DFT results

Task: estimate the MACE-MPA-0 (machine-learned potential) result for tetragonal Mg$_2$SnSiP$_4$ in I$\bar{4}$, tetragonal.
Answer: cell volume 370.7 Å³ and number of formula units Z 2

Q: What does DFT (r2SCAN) give for cubic nickel hexacyanoplatinate in Fm$\bar{3}$m, cubic?
A: The cell volume is 1126 Å³ and the number of formula units Z is 4.

Q: What does DFT (r2SCAN) give for InGaCdO4 in R3m?
A: The cell volume (hexagonal axes, Z = 3) is 269.6 Å³.

Task: estimate the MACE-MPA-0 (machine-learned potential) result for monoclinic HfCr$_2$TiN$_2$ in Pm, monoclinic.
Answer: cell volume 69.72 Å³ and number of formula units Z 1

Task: estimate the DFT (LDA) result for rhombohedral ordered AlAs$_{0.5}$Sb$_{0.5}$ in R3m, rhombohedral.
Answer: cell volume (hexagonal axes, 12 atoms) 303.5 Å³ and volume per atom 25.29 Å³

Q: What does r2SCAN+rVV10 give for rhombohedral Pb$_4$SnTe$_5$ in R$\bar{3}$m, rhombohedral?
A: The cell volume (hexagonal axes) is 1011 Å³ and the number of formula units Z is 3.

Task: estimate the r2SCAN+rVV10 result for monoclinic BaBiSe$_3$ in C2/m, monoclinic.
Answer: cell volume 672.2 Å³ and number of formula units Z 4

Task: estimate the DFT (LDA) result for hexagonal ZrV$_2$ in P6/mmm, hexagonal.
Answer: cell volume (3 atoms) 47.27 Å³